DFT results

Within r2SCAN, the (11-1) face of silver plumbite (Ag2PbO2) (space group #15) (half a layer of Ag termination above PbO) is found to have a specific surface energy of 0.6 J/m2.